DFT results

## L12 Pt$_3$Cr (space group Pm$\bar{3}$m, cubic)
HSEsol results
spin moment of chromium: 3.29 μB
spin moment of platinum: 0.14 μB
measured: ordered moment 2.22 μB (for Cr, 300 K, ordered alloy), ordered moment 0.27 μB (Cu3Au type, for Pt, ordered state)